DFT results

Within r2SCAN meta-GGA, SSe5Ti4 (C2/m, #12) is found to have a field gradient Vzz (S) of -1.02 ×10²¹ V/m², a field gradient's asymmetry (S) of 0.25, a quadrupole coupling size (S) of 1.70 MHz and a highest NQR line (S) of 0.861 MHz.

PtRh (R-3m, #166) was studied in r2SCAN meta-GGA, where its field gradient Vzz (Rh) equals 1.40 ×10²¹ V/m² and its field gradient's asymmetry (Rh) equals 0.00.

Within r2SCAN+rVV10, Cl4NaYb (P2/c, #13) is found to have a field gradient Vzz (Na) of -0.39 ×10²¹ V/m², a field gradient's asymmetry (Na) of 0.10, a quadrupole coupling size (Na) of 0.970 MHz and a highest NQR line (Na) of 0.486 MHz.

Within r2SCAN meta-GGA, CaNbO8P2 (C2/m, #12) is found to have a field gradient Vzz (Ca) of -3.77 ×10²¹ V/m², a field gradient's asymmetry (Ca) of 0.88, a quadrupole coupling size (Ca) of 3.72 MHz, a highest NQR line (Ca) of 0.730 MHz, a field gradient Vzz (Nb) of -10.1 ×10²¹ V/m² and a field gradient's asymmetry (Nb) of 0.41.

Within r2SCAN+rVV10, Cs3RbBr4 (Cmmm) is found to have a field gradient Vzz (Rb) of 0.48 ×10²¹ V/m², a field gradient's asymmetry (Rb) of 0.75, a quadrupole coupling size (Rb) of 1.53 MHz and a highest NQR line (Rb) of 0.836 MHz.

La3WN5 (I4/mcm) was studied in r2SCAN meta-GGA, where its field gradient Vzz (W) equals -5.43 ×10²¹ V/m² and its field gradient's asymmetry (W) equals 0.00.

N3Sr3Tc (R-3, #148) was studied in r2SCAN meta-GGA, where its field gradient Vzz (Sr) equals 4.98 ×10²¹ V/m², its field gradient's asymmetry (Sr) equals 0.96, its quadrupole coupling size (Sr) equals 36.7 MHz, its highest NQR line (Sr) equals 5.64 MHz, its field gradient Vzz (Tc) equals 2.99 ×10²¹ V/m² and its field gradient's asymmetry (Tc) equals 0.00.

La3Ni2Rh2Ge4 (Immm) was studied in r2SCAN meta-GGA, where its field gradient Vzz (Rh) equals 1.30 ×10²¹ V/m², its field gradient's asymmetry (Rh) equals 0.15, its field gradient Vzz (Ni) equals 5.99 ×10²¹ V/m², its field gradient's asymmetry (Ni) equals 0.58, its quadrupole coupling size (Ni) equals 23.5 MHz and its highest NQR line (Ni) equals 12.4 MHz.

Mg10Pd2Sr (Fmmm, #69) was studied in r2SCAN meta-GGA, where its field gradient Vzz (Sr) equals 1.93 ×10²¹ V/m², its field gradient's asymmetry (Sr) equals 0.25, its quadrupole coupling size (Sr) equals 14.3 MHz, its highest NQR line (Sr) equals 2.37 MHz, its field gradient Vzz (Pd) equals -8.21 ×10²¹ V/m² and its field gradient's asymmetry (Pd) equals 0.40.

LiNi2O10P3 (P2_1/m, #11) was studied in r2SCAN+U, where its field gradient Vzz (Li) equals 0.29 ×10²¹ V/m², its field gradient's asymmetry (Li) equals 0.54, its quadrupole coupling size (Li) equals 0.281 MHz, its highest NQR line (Li) equals 0.147 MHz, its field gradient Vzz (Ni) equals -1.09 ×10²¹ V/m² and its field gradient's asymmetry (Ni) equals 0.94.

CN2Zr8 (C2/m, #12) was studied in r2SCAN meta-GGA, where its field gradient Vzz (C) equals -0.44 ×10²¹ V/m², its field gradient's asymmetry (C) equals 0.44, its field gradient Vzz (N) equals 2.83 ×10²¹ V/m², its field gradient's asymmetry (N) equals 0.18, its quadrupole coupling size (N) equals 1.40 MHz and its highest NQR line (N) equals 1.11 MHz.

Cu6Hf2Y (P6/mmm, #191) was studied in r2SCAN meta-GGA, where its field gradient Vzz (Cu) equals 7.09 ×10²¹ V/m², its field gradient's asymmetry (Cu) equals 0.32, its quadrupole coupling size (Cu) equals 37.7 MHz and its highest NQR line (Cu) equals 19.2 MHz.